compound, space group, system, method, remark, result, experiment
Cs3La2AuS4, P21/m, -, r²SCANh, -, calculated band gap 1.49 eV, -
La(OH)2F, P21/m, -, r2SCAN, -, "electrons per atom (filled shells, H 1s) 0.3; band centre from the valence band top (filled shells, H 1s) -4.75 eV; electrons per atom (filled shells, F 2p) 5.5; band centre from the valence band top (filled shells, F 2p) -2.77 eV", -
amorphous C56H44 at 1.587 g/cm³, -, -, r²SCAN+rVV10, a learned potential made the glass, harmonic heat capacity (500 K) 1.76 J/(g K); harmonic heat capacity (600 K) 2.02 J/(g K), -
AuNb(PO4)2, C2/m, electrons, r²SCAN + spin-orbit coupling, -, Seebeck coefficient at 600 K (doping 1e+18 per cm³) -687 μV/K; Seebeck coefficient at 600 K (doping 1e+19 per cm³) -489 μV/K; Seebeck coefficient at 600 K (doping 1e+20 per cm³) -297 μV/K; Seebeck coefficient at 600 K (doping 1e+21 per cm³) -152 μV/K, -
Ga₅RuU, #123, +2.4% shear strain between [110] and [001], v2-sregTM, "not the ground state; doubtful: the run may have ended in a false, metastable or unconverged electronic or spin state", magnetic moment 0.26 μB per atom, -
Y2Pd6PS7, Cm, close pair, r2SCAN, doubtful, interaction energy of the pair (negative for attraction) -0.020 eV, -
V2O3, C2/c, -, r²SCAN+U, -, spin polarisation of a current along its best direction 0.00 %; largest altermagnetic splitting 0.00 eV; mean altermagnetic splitting 0.000 eV; lead of the best altermagnetic order over the best other -16.0 meV per magnetic atom, -
Al₂MnBeO₆, #62, -, "a learned potential, Reuss's bound at 300 K, on a structure that the potential relaxed and DFT didn't", -, Reuss bulk modulus at 300 K by a learned potential 230.3 GPa, -
In₂Pt₃Ge, #63, -, r2SCAN, -, unscreened plasma energy of free electrons 5.55 eV; least unscreened plasma energy over polarisations 4.67 eV; lowest plasmon 12.37 eV; plasmonic quality −ε1/ε2 at 633 nm 0.39; sunlight absorbed by an opaque piece 37 %, -
baryte (barium sulphate), -, -, LDA, -, static dielectric constant 11.6, static permittivity 7.63 (principal axis III)
ZnPdIrZr, #216, -, r2SCAN, -, states at Fermi level with spin-orbit coupling 0.54 per eV per atom, -
NbIrGe, Pnma, compare: structure, RPBE against the same structure relaxed again, -, energy in RPBE above the lower structure in its try's report 103 meV per atom, -
InZrPt₂, #194, -, r2SCAN, -, mean Bader basin volume (Pt) 22.2 Å³; mean Bader basin volume (Zr) 13.9 Å³; mean Bader basin volume (In) 16.6 Å³, -
Ga₂IrMgBa, #123, -, r2SCAN, -, shear modulus 41.3 GPa; Young's modulus 104 GPa; Poisson ratio 0.27; density 6.92 g/cm³; hydrostatic bulk modulus 73.5 GPa; universal anisotropy index 2.5, -
Sr2Cu3O5, Cmmm, "O migration by the interstitial mechanism, charge: -2, path: the easiest", r²SCAN on a learned potential's paths, -, migration barrier 1.25 eV, -
Be₂(BO₃)(OH)·H₂O, #1, -, r²SCAN+rVV10 and r²SCAN, signs depend on the cell's orientation, piezoelectric strain coefficient (d11) 0.7 pC/N; piezoelectric strain coefficient (d12) -0.4 pC/N; piezoelectric strain coefficient (d13) -0.6 pC/N; piezoelectric strain coefficient (d14) 1.3 pC/N; piezoelectric strain coefficient (d15) 15.0 pC/N; piezoelectric strain coefficient (d16) 0.8 pC/N, -